Computed values

AgRhF$_6$ (P2$_1$/c); r2SCAN meta-GGA; elastic stiffness constant C$_{46}$: -4.2 GPa
hexagonal FeScO$_3$; r2SCAN+U; E$_f$: -2.80 eV atom⁻¹